1. Mg1 Mn1 S4 Zr1 (No. 74): DFT-r2SCAN Mn quadrupolar coupling magnitude 23.0 MHz, highest ν$_{NQR}$(Mn) 6.89 MHz, principal EFG component V$_{zz}$ at the Zr site -3.78 ×10²¹ V/m², quadrupole asymmetry parameter for zirconium 0.23, Zr quadrupolar coupling magnitude 16.1 MHz, highest ν$_{NQR}$(Zr) 4.77 MHz
2. B1 N4 Zr5 (No. 87): DFT-r2SCAN N quadrupolar coupling magnitude 0.240 MHz, highest ν$_{NQR}$(N) 0.198 MHz
3. NiGeTe4 (P2/m): r2SCAN+rVV10 Ge quadrupolar coupling magnitude 10.1 MHz, highest ν$_{NQR}$(Ge) 1.68 MHz
4. CdRhNpO6 (P-31c): DFT-r2SCAN O quadrupolar coupling magnitude 4.90 MHz, highest ν$_{NQR}$(O) 1.32 MHz
5. Pd1 Sb2 Th6 (No. 189): r2SCAN+rVV10 Sb quadrupolar coupling magnitude 24.0 MHz, highest ν$_{NQR}$(Sb) 7.19 MHz
6. Bi2 Br2 Cd3 (No. 2): r2SCAN+rVV10 Br quadrupolar coupling magnitude 143 MHz, highest ν$_{NQR}$(Br) 73.9 MHz
7. indium oxyfluoride (No. 59): r2SCAN+rVV10 O quadrupolar coupling magnitude 2.18 MHz, highest ν$_{NQR}$(O) 0.647 MHz, principal EFG component V$_{zz}$ at the F site 7.08 ×10²¹ V/m², quadrupole asymmetry parameter for fluorine 0.80
8. CaCo2Zn9 (I41/amd): DFT-r2SCAN Co quadrupolar coupling magnitude 65.5 MHz, highest ν$_{NQR}$(Co) 12.7 MHz
9. NaCaFe2Si4O12 (P1): r2SCAN+U Ca quadrupolar coupling magnitude 4.48 MHz, highest ν$_{NQR}$(Ca) 0.926 MHz
10. Ca2 Ge3 Mn1 Rh4 (No. 115): DFT-r2SCAN Mn quadrupolar coupling magnitude 11.7 MHz, highest ν$_{NQR}$(Mn) 3.52 MHz
11. KLuTa6Cl18 (R3): DFT-r2SCAN Lu quadrupolar coupling magnitude 114 MHz, highest ν$_{NQR}$(Lu) 24.4 MHz
12. Rb2SrPbCl6 (P21/c): r2SCAN+rVV10 Sr quadrupolar coupling magnitude 5.31 MHz, highest ν$_{NQR}$(Sr) 0.844 MHz, principal EFG component V$_{zz}$ at the Pb site -2.32 ×10²¹ V/m², quadrupole asymmetry parameter for lead 0.89
13. Cs2KAcBr6 (P21/c): r2SCAN+rVV10 K quadrupolar coupling magnitude 0.790 MHz, highest ν$_{NQR}$(K) 0.401 MHz, principal EFG component V$_{zz}$ at the Ac site 3.74 ×10²¹ V/m², quadrupole asymmetry parameter for actinium 0.18
14. Ge1 Mn3 (No. 223): DFT-r2SCAN Ge quadrupolar coupling magnitude 8.08 MHz, highest ν$_{NQR}$(Ge) 1.35 MHz
15. Ag5 Al2 Ga1 (No. 71): DFT-r2SCAN Al quadrupolar coupling magnitude 3.99 MHz, highest ν$_{NQR}$(Al) 1.09 MHz
16. In2Sn5Bi2 (C2/m): r2SCAN+rVV10 Bi quadrupolar coupling magnitude 64.8 MHz, highest ν$_{NQR}$(Bi) 10.7 MHz
17. Cu1 Gd2 Rb1 S4 (No. 63): DFT-r2SCAN Gd quadrupolar coupling magnitude 74.7 MHz, highest ν$_{NQR}$(Gd) 37.4 MHz, principal EFG component V$_{zz}$ at the Cu site -2.57 ×10²¹ V/m², quadrupole asymmetry parameter for copper 0.61, Cu quadrupolar coupling magnitude 13.7 MHz, highest ν$_{NQR}$(Cu) 7.24 MHz
18. NiPd2Te4 (C2/m): DFT-r2SCAN Pd quadrupolar coupling magnitude 21.6 MHz, highest ν$_{NQR}$(Pd) 6.14 MHz
19. As2 Ba1 Hf1 O8 (No. 147): DFT-r2SCAN Hf quadrupolar coupling magnitude 999 MHz, highest ν$_{NQR}$(Hf) 214 MHz, principal EFG component V$_{zz}$ at the As site -7.49 ×10²¹ V/m², quadrupole asymmetry parameter for arsenic 0.00, As quadrupolar coupling magnitude 56.4 MHz, highest ν$_{NQR}$(As) 28.2 MHz
20. Cu2 Sn1 Zr2 (No. 65): DFT-r2SCAN Cu quadrupolar coupling magnitude 22.1 MHz, highest ν$_{NQR}$(Cu) 12.4 MHz, principal EFG component V$_{zz}$ at the Sn site 16.1 ×10²¹ V/m², quadrupole asymmetry parameter for tin 0.02
21. Ba1 In1 Sn4 (No. 71): DFT-r2SCAN In quadrupolar coupling magnitude 97.0 MHz, highest ν$_{NQR}$(In) 14.8 MHz, principal EFG component V$_{zz}$ at the Sn site 9.36 ×10²¹ V/m², quadrupole asymmetry parameter for tin 0.83
22. Sc8MnZn2 (C2/m): DFT-r2SCAN Zn quadrupolar coupling magnitude 12.3 MHz, highest ν$_{NQR}$(Zn) 3.65 MHz
23. Ca2 Cu2 Ga1 (No. 71): DFT-r2SCAN Cu quadrupolar coupling magnitude 34.8 MHz, highest ν$_{NQR}$(Cu) 17.5 MHz, principal EFG component V$_{zz}$ at the Ga site 3.54 ×10²¹ V/m², quadrupole asymmetry parameter for gallium 0.12, Ga quadrupolar coupling magnitude 14.6 MHz, highest ν$_{NQR}$(Ga) 7.33 MHz
24. B2 Ba2 S6 Sr1 (No. 12): r2SCAN+rVV10 Sr quadrupolar coupling magnitude 40.5 MHz, highest ν$_{NQR}$(Sr) 6.62 MHz, principal EFG component V$_{zz}$ at the B site 2.49 ×10²¹ V/m², quadrupole asymmetry parameter for boron 0.04, B quadrupolar coupling magnitude 2.44 MHz, highest ν$_{NQR}$(B) 1.22 MHz